DFT results

compound  space group  case  theory  remark  result
SrMg11Cu  C2/m  -  DFT (r2SCAN)  -  Sr-4d N(EF) per eV per Sr atom 1.41; Cu-3d N(EF) per eV per Cu atom 0.063
WRh5  Cmmm  -  DFT (r2SCAN)  -  real part of the dielectric constant at a wavelength of 633 nm -15; imaginary dielectric function ε2(633 nm) 47
Al12Mg16Rh  R3m, no. 160  -  DFT (r2SCAN)  -  Bader volume averaged over Mg sites 7.9 Å3; Bader volume averaged over Rh sites 32.4 Å3; Bader volume averaged over Al sites 33.1 Å3
C14 SrMg2  P63/mmc  (10-10) surface, ending in Sr2Mg over 2 Mg  DFT (r2SCAN)  -  isotropic surface stress f (tensile positive) 0.5 N/m
ordered Cs0.5Li0.5FeBr4  C2/m, no. 12  -  r2SCAN+U+rVV10  -  distance to the convex hull 37 meV per atom; density 3.71 g/cm3
Ba3GeO4  Pmn21  -  DFT (r2SCAN)  -  bulk modulus of elasticity 37 GPa
wurtzstannite silver zinc tin sulfide  -  -  r2SCAN+rVV10  -  net magnetic moment μ 0.00 μB/atom
2H-molybdenum disulfide  -  -  DFT (r2SCAN)  -  slope of the CB edge energy vs. temperature at T = 300 K in a fixed cell -0.18 meV/K; CBM ZPR (fixed lattice) -38 meV; conduction band edge shift at 300 K (fixed lattice) -70 meV
As2CrTi  P-3m1, no. 164  -  DFT (r2SCAN)  -  maximum ρλ over the transport axes 43.8 ×10⁻¹⁶ Ω m²
CS2Te3Y6  C2/m, no. 12  -  DFT (r2SCAN)  -  electric field gradient Vzz at C 0.08 ×10²¹ V/m²; carbon electric field gradient (EFG) asymmetry parameter 0.08; electric field gradient Vzz at S -1.26 ×10²¹ V/m²; sulfur electric field gradient (EFG) asymmetry parameter 0.11; magnitude of the S quadrupole coupling constant 2.12 MHz; highest zero-field quadrupole resonance frequency of the S nuclei 1.06 MHz
a-Co0.67B0.12Fe0.11Ta0.1  -  -  DFT (r2SCAN)  a learned potential made the glass; some cells are partly ordered  harmonic specific heat at 500 K 0.366 J/g·K; harmonic specific heat at 600 K 0.371 J/g·K
PdPtAgZn  P4mm  -  DFT (r2SCAN)  -  density of states at the Fermi level 0.28 per eV per atom